Simulation summary

Pt2CuZn in Fm-3m, no. 225 was studied in DFT-PBEsol, where its smallest principal value of the phonon-limited resistivity tensor at room temperature with spin-orbit coupling (SOC) equals 3.03 uOhm cm, its maximum-to-minimum directional resistivity ratio including the spin-orbit interaction equals 1, its Ziman electron-phonon resistivity at 77 K with SOC equals 0.58 uOhm cm, its phonon-limited TCR at room temperature with SOC equals 0.351 % per K, its electron transport lifetime τtr at room temperature (Drude model, SOC included) equals 54.6 fs and its Drude plasma frequency ωp from PBEsol with SOC equals 5.43 eV. Li2MgPb in Fm-3m was studied in DFT-PBEsol, where its smallest principal value of the phonon-limited resistivity tensor at room temperature with spin-orbit coupling (SOC) equals 22.30 uOhm cm, its maximum-to-minimum directional resistivity ratio including the spin-orbit interaction equals 1, its Ziman electron-phonon resistivity at 77 K with SOC equals 4.37 uOhm cm, its phonon-limited TCR at room temperature with SOC equals 0.36 % per K, its electron transport lifetime τtr at room temperature (Drude model, SOC included) equals 9.6 fs and its Drude plasma frequency ωp from PBEsol with SOC equals 4.79 eV.